DFT results

| compound | symmetry | method | result |
|---|---|---|---|
| ZrTiO4 | P6422 | PBE | unit cell volume 409.0 Å³; number of atoms in the cell 18 |
| Ge<sub>7</sub>Si<sub>3</sub>O<sub>20</sub> | Cmmm | r2SCAN | cell volume V 529.8 Å³; number of formula units Z 2 |
| Yb<sub>2</sub>Al<sub>3</sub>Sn<sub>3</sub> | Cmmm | r2SCAN | unit cell volume 350.7 Å³; number of formula units Z 2 |
| Ti3Pt4 | I4/mmm | vdW-DF-cx | unit-cell volume (14 atoms) 219.1 Å³ |
| CsKNa<sub>2</sub>S<sub>2</sub> | P4mm | PET-OMat-S (machine-learned potential) | unit-cell volume 174.9 Å³; number of formula units Z 1 |
| AuIn<sub>2</sub> | C2/m | PBE | cell volume (Z = 4) 288.6 Å³; volume per atom 24.05 Å³ |
| RuZn<sub>4</sub>Cd<sub>2</sub> | I4/mmm | r²SCAN+rVV10 | unit cell volume (14 atoms) 232.5 Å³ |
| LaOI | P4/nmm | rev-vdW-DF2 | unit-cell volume (6 atoms) 157.2 Å³ |
| rock-salt MgO | - | PBEsol | unit cell volume (Z = 4) 74.60 Å³ |
| CrNiSiO<sub>5</sub> | C2/c | PBE+U | cell volume 353.9 Å³; number of formula units Z 4 |
| CdS | P6<sub>3</sub>/mmc | PBE+D3(BJ) | volume of the unit cell 82.40 Å³; number of formula units Z 2 |
| SbTeO | I4/mmm | r2SCAN | unit cell volume (12 atoms) 266.2 Å³ |
| LaIr3 | R-3m | optB86b-vdW | unit cell volume (hexagonal axes, 36 atoms) 664.9 Å³ |
| FeCoO<sub>2</sub> | P2/m | PBEsol | volume of the conventional unit cell 35.98 Å³; number of atoms in the cell 4 |
| zinc-blende InP | - | PBEsol | unit-cell volume 202.5 Å³; number of formula units Z 4 |
| Rb<sub>2</sub>NaRhCl<sub>6</sub> | P-3m1 | PET-OMat-S (machine-learned potential) | unit cell volume 301.9 Å³; number of atoms in the cell 10 |
| IrCu<sub>2</sub>Al<sub>4</sub> | Cmmm | PBEsol | unit-cell volume (Z = 2) 200.0 Å³ |
| ordered SrSe<sub>0.75</sub>S<sub>0.25</sub> | P2/c | r²SCAN+rVV10 | unit cell volume (16 atoms) 473.4 Å³ |
| GaB3N4 | Imm2 | PET-OMAD-S+D3(BJ) (machine-learned potential) | volume of the conventional unit cell 165.6 Å³; number of formula units Z 2; volume per atom 10.35 Å³ |
| KSrBi | P4/nmm | PBE | volume of the conventional unit cell (Z = 2) 281.1 Å³; volume per atom 46.85 Å³ |
| BaYLiSe<sub>3</sub> | P2<sub>1</sub>/m | mBEEF | unit cell volume (12 atoms) 338.5 Å³ |
| YVCu2Si4 | P4mm | PBEsol | unit cell volume (Z = 1) 118.2 Å³ |
| K<sub>2</sub>SiH<sub>6</sub> | Fm-3m | mBEEF | volume of the conventional unit cell 499.1 Å³; number of formula units Z 4 |
| Sr3YCoO6 | R-3c | r2SCAN | cell volume V (hexagonal axes) 903.5 Å³; number of formula units Z 6 |
| Zn2GeSiN4 | Pmn21 | r2SCAN | conventional cell volume 172.2 Å³; number of formula units Z 2; volume per atom 10.76 Å³ |
| TaC | P-62m | r2SCAN | unit cell volume (Z = 3) 72.69 Å³ |
| RhCuAl<sub>4</sub> | C2/m | BEEF-vdW | unit cell volume 173.9 Å³; number of atoms in the cell 12 |
| V<sub>7</sub>SbO<sub>20</sub> | P4/n | r²SCAN+rVV10 | cell volume V 664.2 Å³; number of atoms in the cell 56 |
| Mg<sub>2</sub>Ni<sub>3</sub>Si Laves phase | - | r2SCAN | cell volume V (hexagonal axes) 232.4 Å³; number of atoms in the cell 18 |
| ZnTe | P-3m1 | rev-vdW-DF2 | volume of the unit cell (Z = 2) 114.1 Å³ |
| SrPt<sub>3</sub>Ga<sub>2</sub> | P6/mmm | r2SCAN | volume of the conventional unit cell (Z = 1) 110.2 Å³ |
| Mg<sub>3</sub>Be<sub>4</sub>Te<sub>7</sub> | P2<sub>1</sub> | r²SCAN+rVV10 | conventional cell volume 747.0 Å³; number of atoms in the cell 28 |